Cs<sub>2</sub>KReO<sub>4</sub> (I-4, no. 82)
functional: r2SCAN
density of states effective mass for electrons: 1.3 m_e
conduction-band effective DOS at 300 K: 3.6e+19 cm⁻³
spacing of the two lowest CBs: 0.36 eV
effective mass of holes: 4.8 m_e
hole density-of-states effective mass: 11 m_e
valence band effective density of states N<sub>v</sub> at 300 K: 9.3e+20 cm⁻³

LiAgAl<sub>2</sub>Se<sub>4</sub> (I-42m, no. 121)
functional: HSE03
calculated band gap: 2.35 eV

NaTlV<sub>2</sub>Cl<sub>8</sub> (R-3, no. 148)
functional: HSE06
largest unsigned sphere-projected magnetic moment among vanadium sites: 1.66 μ_B

Ba<sub>6</sub>N<sub>3</sub>H<sub>2</sub>Cl (P-3m1, no. 164)
functional: r2SCAN+rVV10
conduction-band effective mass parallel to the ab plane: 0.72 m_e
electron effective mass along the c axis: 1.0 m_e